DFT results

tetragonal yttrium oxyfluoride (space group P4/nmm), XPS F 1s signal, reference: LiF, in space group 225; r2SCAN; binding energy shift ΔE_B: 1.88 eV; initial-state core-level shift: 3.05 eV; final-state contribution to the core-level shift: -1.17 eV